Simulation summary

Within PET-MAD-S 1.6 (machine-learned potential), Mg5STe2Se2 (Cm) is found to have a unit cell volume of 565.2 Å³, a number of atoms in the cell of 20 and a volume per atom of 28.26 Å³.

Within r2SCAN, Cu2InF8 (I422) is found to have a conventional cell volume (22 atoms) of 270.2 Å³.

rhombohedral MgPbSSe (R3m) was studied in PET-MAD-S 1.6 (machine-learned potential), where its conventional cell volume (hexagonal axes, Z = 3) equals 281.4 Å³.

tetragonal NaMgAs (P4/nmm) was studied in PBE, where its unit cell volume (Z = 2) equals 140.4 Å³.

Within MACE-MPA-0 (machine-learned potential), orthorhombic Mn2Fe2Pd3 (Imm2) is found to have a volume of the unit cell of 192.6 Å³ and a number of atoms in the cell of 14.

Within r2SCAN, YNi2Ge3 (I4/mmm) is found to have a volume of the conventional unit cell (24 atoms) of 392.4 Å³.

SbCl5 (P63/mmc) was studied in optB86b-vdW, where its volume of the conventional unit cell equals 373.6 Å³, its number of atoms in the cell equals 12 and its volume per atom equals 31.13 Å³.

Within PBEsol, rhombohedral KCd4P3 (R-3m) is found to have a volume of the conventional unit cell (hexagonal axes, Z = 3) of 569.7 Å³.

Within PBEsol, monoclinic SnPb4SSe4 (C2/m) is found to have a unit cell volume (20 atoms) of 548.3 Å³ and a volume per atom of 27.41 Å³.

Within PBEsol, rhombohedral Cd3HgSeTe3 (R3m) is found to have a unit-cell volume (hexagonal axes) of 785.6 Å³ and a number of formula units Z of 3.

Within r2SCAN, rhombohedral SrSn2P2 (R-3m) is found to have a unit cell volume (hexagonal axes, 15 atoms) of 393.3 Å³.

Cd2SeS (I-42d) was studied in HSE06, where its volume of the conventional unit cell (16 atoms) equals 435.5 Å³.

Within MACE-MPA-0 (machine-learned potential), rhombohedral Li2ClI (R-3m) is found to have a unit cell volume (hexagonal axes) of 270.1 Å³, a number of atoms in the cell of 12 and a volume per atom of 22.51 Å³.

Within PBE, monoclinic PbHfO3 (Cm) is found to have a unit cell volume (Z = 4) of 294.4 Å³ and a volume per atom of 14.72 Å³.

Within MS-B86bl, tetragonal Ag2CuSbS4 (I-42m) is found to have a volume of the conventional unit cell of 364.7 Å³, a number of atoms in the cell of 16 and a volume per atom of 22.79 Å³.

Within MS-B86bl, trigonal CaCr2As2 (P-3m1) (remark: not the ground state) is found to have a unit cell volume of 110.1 Å³ and a number of atoms in the cell of 5.